DFT results

Crystal	Space group	Theory	Solar absorptance at zero transmittance [%]	T_lum (film thickness 10 nm) [%]	Hyperbolic bandwidth [eV]	avg. Im ε_inter for λ from 800 to 2500 nm
AgAuIn2Se4	#121	r²SCAN+rVV10	73	61	0.00	3.6